* amorphous Hf0.51Al0.49OxNy (N/(N+O) = 0.34): r2SCAN+rVV10 (remark: a learned potential made the glass) vibrational entropy at 300 K 2.07 k_B per atom, zero-point energy 78.5 meV/atom
* tetragonal Ca-Zr-Co compound CaZrCo2 (space group P4/mmm), lattice parameters set to CaZrIr2 values: PBEsol+DMFT electronic heat capacity coefficient γ 17.048 mJ/(mol K²)
* Ti2InN (space group P63/mmc): r2SCAN energy above hull 0.0 meV/atom, cohesive energy 5.35 eV/atom, states at Fermi level 0.54 per eV per atom, unenhanced Sommerfeld coefficient 5.12 mJ/(mol K²), density 6.52 g/cm³; vs observed: density = 6.54 g/cm³ (theoretical density from lattice parameters)
* Li4MgRh3O8 (space group R-3m): r2SCAN energy above hull 0.0 meV/atom, cohesive energy 4.63 eV/atom, states at Fermi level 0.07 per eV per atom, unenhanced Sommerfeld coefficient 2.7 mJ/(mol K²), density 5.49 g/cm³
* tetragonal Ba-Rh-Ga compound BaRhGa6 (space group P4/mmm): r2SCAN energy above hull 33 meV/atom, cohesive energy 3.57 eV/atom, states at Fermi level 0.37 per eV per atom, unenhanced Sommerfeld coefficient 6.96 mJ/(mol K²), density 6.88 g/cm³
* orthorhombic W-Mo-Ir-Pt compound WMoIrPt (space group Pmmm): r2SCAN lowest optical phonon at the zone centre (negative if imaginary) 88.79 cm⁻¹, mean linear thermal expansion coefficient at 300 K 6.784 10⁻⁶/K, mean Grüneisen parameter at 300 K 2.512, heat capacity at constant pressure at 300 K 98.36 J/(mol K), entropy at 298.15 K 141.08 J/(mol K)
* Rb2AgF5 (space group P4/mmm): r2SCAN isochoric heat capacity (50 K) 74.4 J/(mol K), isochoric heat capacity (100 K) 124.8 J/(mol K), isochoric heat capacity (200 K) 166.4 J/(mol K), isochoric heat capacity (298 K) 181.6 J/(mol K), isochoric heat capacity (600 K) 194.4 J/(mol K), isochoric heat capacity (1000 K) 197.6 J/(mol K)
* rhombohedral GaGePN4 (space group R3): first-order quasi-harmonic phonons in HSE06 (with r2SCAN's k-mesh correction) mean linear thermal expansion at 300 K by HSE06 1.6 10⁻⁶/K, mean linear thermal expansion from 300 to 1000 K by HSE06 3.0 10⁻⁶/K, mean Grüneisen parameter at 300 K by HSE06 0.47, thermal pressure coefficient at 300 K by HSE06 1.02 MPa/K, Reuss bulk modulus at 300 K by HSE06 211.7 GPa, heat capacity at constant pressure at 300 K by HSE06 106.4 J/(mol K)
* Ta18WGe11 (space group C2), element: W: a learned potential, harmonic, at constant volume, without any electrons' part, on a structure that the potential relaxed and DFT didn't harmonic heat capacity at 298 K by a learned potential 705 J/(mol K)
* ε-HfH2 (space group I4/mmm): r2SCAN energy above hull 0.0 meV/atom, cohesive energy 4.21 eV/atom, states at Fermi level 0.16 per eV per atom, unenhanced Sommerfeld coefficient 1.11 mJ/(mol K²), density 11.59 g/cm³, formation energy with spin-orbit coupling -0.537 eV/atom; vs observed: density = 11.4 g/cm³, formation enthalpy = -132.7 kJ/mol
* orthorhombic tantalum niobium germanide TaNbGe (space group Pnma), (001) facet, 4.2 Å thin film: PBEsol+DMFT electronic heat capacity coefficient γ 4.293 mJ/(mol K²)
* orthorhombic copper silicide Cu2Si (space group Cmcm): r2SCAN energy above hull 89 meV/atom, cohesive energy 4.13 eV/atom, states at Fermi level 0.16 per eV per atom, unenhanced Sommerfeld coefficient 1.14 mJ/(mol K²), density 7.22 g/cm³
* Na3Cr3VSe8 (space group R-3m): r2SCAN energy above hull 25 meV/atom, cohesive energy 3.60 eV/atom, states at Fermi level 0.27 per eV per atom, unenhanced Sommerfeld coefficient 9.4 mJ/(mol K²), density 4.62 g/cm³
* orthorhombic ytterbium cobalt phosphide YbCo3P2 (space group Pmmn): r2SCAN energy above hull 0.0 meV/atom, cohesive energy 4.65 eV/atom, states at Fermi level 0.65 per eV per atom, unenhanced Sommerfeld coefficient 9.18 mJ/(mol K²), density 8.96 g/cm³, formation energy with spin-orbit coupling -0.838 eV/atom
* amorphous ZrO2-HfO2-Nb2O5-Y2O3 (32.1 mol% HfO2, 14.2 mol% Nb2O5 and 9.3 mol% Y2O3, balance ZrO2): r2SCAN+rVV10 (remark: a learned potential made the glass) vibrational entropy at 300 K 2.32 k_B per atom, zero-point energy 68.4 meV/atom
* MoSi2-type FeAl2: PBEsol+DMFT electronic heat capacity coefficient γ 0.456 mJ/(mol K²)